compound  functional  remark  specific heat capacity in the harmonic approximation at 500 K [kJ/(kg K)]  specific heat capacity in the harmonic approximation at 600 K [kJ/(kg K)]
amorphous Ni0.5Al0.29B0.12Si0.09  r2SCAN  a learned potential made the glass; some cells are partly ordered  0.573  0.583